compound, symmetry, method, remark, result, lab value
Sr2CuAu4Al3, "P-4m2, #115", DFT (r2SCAN), -, bare conduction-electron plasma energy Ep 4.92 eV; lowest bare plasma energy over all polarisations 3.59 eV; lowest bulk plasmon energy 8.77 eV; LSPR quality factor −ε′/ε″ (λ = 633 nm) 1.0; percentage of solar radiation absorbed by an opaque slab 28 %; light transmittance τv of a 10 nm layer 33 %, -
LaHfNbN3, "P2_1/m, #11", DFT (r2SCAN), -, elastic constant C44 140 GPa; elastic constant C55 86.2 GPa; elastic constant C66 112 GPa; elastic constant C15 13.3 GPa; elastic constant C25 -14.1 GPa; elastic constant C35 4.3 GPa, -
P-3m1 La2O3(0001) on P63/mmc Ti(0001), -, r2SCAN+rVV10, this method missed its lab check, bulk static dielectric constant of the film material along the film normal 24.9; bulk high-frequency dielectric constant of the film material along the film normal 4.42, -
scandium oxyorthosilicate, "I4_1/amd, #141", DFT (r2SCAN), -, ΔE_hull 65 meV atom⁻¹; atomization energy per atom 6.87 eV per atom; mass per unit volume 3.32 g/cm3, Sc2SiO5 (monoclinic C2/c): density 3.52 g/cm³ (single crystal)